Simulation summary

Within r2SCAN meta-GGA, MnCo7 in Fm-3m is found to have a modulus of rigidity (G) of 68 GPa.

Within r2SCAN meta-GGA, LaMg6Zn6 in Immm, orthorhombic is found to have a modulus of rigidity (G) of 43.6 GPa, an elastic modulus (E) of 105 GPa, a Poisson's ratio of 0.20, a volumetric mass density of 4.60 g/cm^3, a bulk modulus under hydrostatic loading of 59.2 GPa and a universal elastic anisotropy index of 0.18.